At the r²SCAN+U level, PtVO4 (platinum vanadium oxide) [Cmmm, orthorhombic] shows a unit cell volume (12 atoms) of 124.3 Å³.

At the DFT (PBEsol) level, CdMg4S3Se2 [R3m, rhombohedral] shows a unit cell volume (hexagonal axes) of 730.7 Å³ and a number of atoms in the cell of 30.